Calculated properties

[r2SCAN+U] CeYb(PO4)2 (space group No. 5): unit cell volume = 299.5 Å³, number of formula units Z = 2
[HSE06] Cu3PSe3S (space group Cm): unit cell volume (Z = 2) = 319.4 Å³
[r²SCAN] Ca4N2HBr (space group R-3m): unit cell volume (hexagonal axes, 24 atoms) = 437.8 Å³, volume per atom = 18.24 Å³
[r2SCANh] Ag8SnSe6 (space group No. 31) (remark: it relaxed far from the starting structure): unit cell volume (Z = 2) = 696.6 Å³, volume per atom = 23.22 Å³
[PBEsol] orthorhombic NiGe (space group No. 62): unit cell volume = 104.8 Å³, number of formula units Z = 4
[rSCAN] MgSc2C2 (space group No. 164): unit cell volume (5 atoms) = 66.72 Å³
[PBEsol] CoPdGe2Si2 (space group R-3m): unit cell volume (hexagonal axes, 18 atoms) = 270.7 Å³, volume per atom = 15.04 Å³
[PET-OMat-S (machine-learned potential)] TaNbNiAl (space group No. 216): unit cell volume (16 atoms) = 251.8 Å³
[r²SCAN] Cs2AuSbI6 (space group P4/mmm): unit cell volume = 434.3 Å³, number of formula units Z = 1
[r2SCAN+rVV10] Bi2SiTe5 (space group No. 166): unit cell volume (hexagonal axes, 24 atoms) = 755.3 Å³, volume per atom = 31.47 Å³
[SevenNet-l3i5 (machine-learned potential)] Y3Sc2InN6 (space group No. 25): unit cell volume = 161.9 Å³, number of atoms in the cell = 12
[SevenNet-0 (machine-learned potential)] Ga6P2AsSb3 (space group No. 156): unit cell volume (Z = 1) = 307.4 Å³